Within AM05, B20 chromium monosilicide is found to have a unit cell volume of 93.68 Å³, a number of atoms in the cell of 8 and a volume per atom of 11.71 Å³.

CuAu2In (P4/mmm, No. 123) was studied in GGA-PBEsol, where its unit cell volume (Z = 1) equals 66.34 Å³.